First-principles data

Cu3NbSe2S2 in No. 35, Nb_Cu defect, 2a position with (x, y, z) = (0, 0, 0); r2SCAN with HSE06 band edges; E(+1/+2) - E_VBM 0.21 eV; E_CBM - E(+1/+2) 2.11 eV; E(0/+1) - E_VBM 1.12 eV; E_CBM - E(0/+1) 1.20 eV; E(−1/0) - E_VBM 1.95 eV; E_CBM - E(−1/0) 0.37 eV